First-principles data

r²SCAN run on AgCu2F6 in C2/m, #12 finished: total magnetic moment = 3.00 μB per formula unit
r²SCAN run on KMg2Fe3S7 in R3m finished: total magnetic moment = 0.00 μB per formula unit
r²SCAN run on TbRe2SiC in Cmcm, #63 (remark: 4f moments left out) finished: total magnetic moment = 0.00 μB per formula unit
r²SCANh run on Nd4CdS5F4 in P4/nmm, #129 (remark: 4f moments left out) finished: total magnetic moment = 0.00 μB per formula unit
r²SCAN+rVV10 run on NiCoFe2Se8 in P2, #3 finished: total magnetic moment = 3.0 μB per formula unit
r²SCAN run on Ti3Ni12Zn in P4/mmm, #123 finished: total magnetic moment = 1.14 μB per formula unit
r²SCAN+D4 run on P2S16 in Cm, #8 finished: total magnetic moment = 0.00 μB per formula unit
HSE run on Co2Pt4CuAl in Cm, #8 (remark: another spin order may be lower) finished: total magnetic moment = 5.07 μB per formula unit